Simulation summary

Q: What does r2SCAN and r2SCAN+rVV10 give for BaMg$_{5}$Bi$_{4}$ (P-3m1, No. 164)?
A: The static dielectric constant is 23.5.

Q: What does r2SCAN+rVV10 with HSE06 band edges give for monolayer α-In2Se3 (tetrahedral In down) on VS2 (remark: this method failed a lab check: a barrier's change between two contacts, against spectra)?
A: The n-type Schottky barrier is 1.29 eV and the p-type Schottky barrier is 0.246 eV.

Q: What does r²SCAN give for RuRh$_{6}$Pt (P4/mmm, No. 123)?
A: The formation energy from the elements is -0.01 eV/atom.

Task: estimate the HSE result for Cd$_{3}$Zn$_{2}$Se$_{3}$TeS (Cm, No. 8).
Answer: cell parameter a 22.27 Å, b-axis lattice constant 4.214 Å, cell length c 5.931 Å, crystallographic density D$_{x}$ 5.350 g/cm^3, mean nearest-neighbor separation 2.527 Å and lattice angle β of the conventional cell 105.4 deg

Task: estimate the r²SCAN result for tialite (Al$_{2}$TiO$_{5}$).
Answer: fixed-lattice dE_CBM/dT at 300 K -0.15 meV/K, ZPR_c at fixed lattice constants -343 meV and fixed-lattice ΔE$_{CBM}$(300 K) -356 meV

Task: estimate the r2SCAN+rVV10 result for zinc-blende ZnTe(110) with an orthorhombic Pb$_{3}$O$_{4}$(100) overlayer.
Answer: work per unit area to separate the interface into two free surfaces 0.454 J m⁻², shortest interfacial contact distance 1.92 Å and interfacial dipole energy 0.134 eV

Task: estimate the r2SCAN+D3(BJ) result for β-TiBr$_{3}$ (P6$_{3}$/mcm, No. 193) (external pressure of 3 GPa) (remark: doubtful: the k-mesh, or the interpolation on it, may be too coarse).
Answer: density of states within about 0.2 eV of the Fermi energy 0.625 states/eV per atom, spin polarisation near the Fermi level 55.55 % and largest atomic spin magnetic moment 0.141 μB

Task: estimate the r²SCAN result for FeNi7 (Fm-3m).
Answer: volume-specific absorption cross-section σ$_{abs}$/V of a small sphere in H₂O (400–700 nm) 13 μm²/μm³ and volume-specific absorption cross-section σ$_{abs}$/V of a small sphere in H₂O (700–1350 nm) 3.9 μm²/μm³